r2SCAN run on CaMnB4 (Cmmm, #65) (remark: metallic, and in good metals electrons carry most of the heat) finished: B/G = 0.93, longitudinal acoustic velocity = 10.2 km/s, transverse wave speed cT = 6.75 km/s, mean sound velocity vm = 7.39 km/s, Debye temperature θD = 1032 K, κL,min = 2.9 W/(m·K)
r2SCAN run on Rb2NaInBr4 (P2/m, #10) finished: atomic volume = 36.5 Å³ per atom
HSE06 run on amorphous HfAl2O5, In on Al's site (remark: this method failed its lab check; a learned potential made the glass) finished: std. dev. of the 0/-1 charge transition level (above VBM, over sites) = 0.48 eV, std. dev. of the -1/-2 charge transition level (above VBM, over sites) = 0.41 eV, std. dev. of the 0/-2 charge transition level (above VBM, over sites) = 0.39 eV
r2SCAN+rVV10 run on Bi3InTe6 (C2/m, #12) finished: magnetization M = 0.00 Bohr magnetons per atom
r2SCAN run on BiAuO2 (Pnma, #62) finished: mass density = 10.73 g/cm^3, formation energy ΔEcp relative to the most competing phases = 62 meV/atom, energy of cohesion = 3.62 eV per atom
HSE06 run on Sn2WO5 (P21/c, #14), CB electrons finished: peak thermoelectric power factor per relaxation time at 300 K = 6.1 ×10¹⁰ W/(m K² s), peak thermoelectric power factor per relaxation time at 600 K = 9.2 ×10¹⁰ W/(m K² s), peak thermoelectric power factor per relaxation time at 900 K = 11 ×10¹⁰ W/(m K² s)
SevenNet-0 (machine-learned potential) run on CoRuAu2 (I-4m2, #119), on the lattice of RuRhAu2 finished: lowest ω_opt(Γ) (< 0 if imaginary) = -77.20 1/cm
r2SCAN+rVV10 run on RuAl (100) (Pm-3m)/KCl (100) (Fm-3m) (remark: this method failed a lab check: work of separation) finished: work per unit area to separate the interface into two free surfaces = 0.79 J/m²